First-principles data

InCrTe$_2$ in R3m / r2SCAN+rVV10 / largest spin moment within a sphere: 3.36 μB
TlCrI$_4$ in C2/c / r2SCAN+U+rVV10 / largest spin moment within a sphere: 3.18 μB
ScCrPd$_4$Ga$_2$ in P4/mmm / r²SCAN / largest spin moment within a sphere: 3.46 μB
V$_3$CoRh$_2$ in Cmmm / r²SCAN / largest spin moment within a sphere: 1.26 μB
GdOAt in P4/nmm / r2SCAN+rVV10 / largest spin moment within a sphere: 6.86 μB
YbYCl6 in No. 5 / r2SCAN+rVV10 / largest spin moment within a sphere: 0.87 μB
FeNiCuGe$_2$ in Pmma / r²SCAN / largest spin moment within a sphere: 2.21 μB / best other order less best altermagnet: -298 meV per magnetic atom
BaGdAgSe$_2$S in Cmcm / r2SCAN+rVV10 / largest spin moment within a sphere: 6.97 μB / best other order less best altermagnet: -0.6 meV per magnetic atom
Nb$_4$Cr$_2$Al$_3$C$_3$ in C2/c / r²SCAN / largest spin moment within a sphere: 1.83 μB / best other order less best altermagnet: -121 meV per magnetic atom
Fe$_2$Nb$_2$O$_7$ in C2/m / r2SCAN+U / largest spin moment within a sphere: 3.46 μB
CuVO(SeO$_3$)$_2$ in P2$_1$/c / r2SCAN+rVV10 / largest spin moment within a sphere: 0.67 μB / best other order less best altermagnet: -5.4 meV per magnetic atom
V$_2$Mn$_2$Ga in Pm / r²SCAN / largest spin moment within a sphere: 3.07 μB
Mg$_2$Co$_2$Ge in P4/mbm / r²SCAN / largest spin moment within a sphere: 1.31 μB / best other order less best altermagnet: -24 meV per magnetic atom
Sc$_5$Co$_4$Ru in P4/mmm / r²SCAN / largest spin moment within a sphere: 1.21 μB
Co$_2$ZnSn in Fm-3m / r²SCAN / largest spin moment within a sphere: 0.90 μB
Sc$_8$PtAg$_2$ in C2/m / r²SCAN / largest spin moment within a sphere: 0.23 μB
CrTiN in P4/nmm / r²SCAN / largest spin moment within a sphere: 1.82 μB
Co$_4$PtAl$_5$ in P4/mmm / r²SCAN / largest spin moment within a sphere: 0.87 μB
La3Co4Sn4 in C2/m / r²SCAN / largest spin moment within a sphere: 1.74 μB
CeTi$_2$O$_5$ in P-1 / r2SCAN+U / largest spin moment within a sphere: 0.95 μB / best other order less best altermagnet: -32 meV per magnetic atom
C6H4Cl2N2NiO in P2/c / r2SCAN+rVV10 / largest spin moment within a sphere: 1.59 μB / mean spin splitting in the top 1 eV of filled states: 0.005 eV / mean spin splitting in the bottom 1 eV of empty states: 0.006 eV / best other order less best altermagnet: 0.2 meV per magnetic atom
Cu$_3$MnS$_4$ in P-43m / r²SCAN / largest spin moment within a sphere: 2.29 μB
Rh$_2$CrSn in I4/mmm / r²SCAN / largest spin moment within a sphere: 3.11 μB
InCrWO6 in P-31c / r2SCAN+U / largest spin moment within a sphere: 2.41 μB